At the r2SCAN+rVV10 shifted to the HSE06 gap level, gold indium sulfide (AuInS₂) (Pccm) shows a RI at 589 nm (along a) of 2.57, a RI at 589 nm (along b) of 2.88 and a n (E ∥ c, λ = 589 nm) of 2.82. According to DFT-r2SCAN, UPH (P6̄m2) has an interband ε_2 at 3 eV of 15 and an interband ε_2 at 5 eV of 5.7.